Calculated properties

## Ba4NiO5 (Immm, no. 71)
r2SCAN meta-GGA results
net magnetic moment: 0.00 μB/formula unit

## Hf3Se2S4 (C2/m, no. 12)
r2SCAN meta-GGA results
net magnetic moment: 0.00 μB/formula unit

## Ta5Mn3 (P4/mmm, no. 123)
r2SCAN meta-GGA results
net magnetic moment: 0.00 μB/formula unit

## GaSb (R-3m, no. 166)
r2SCAN+rVV10 results
net magnetic moment: 0.00 μB/formula unit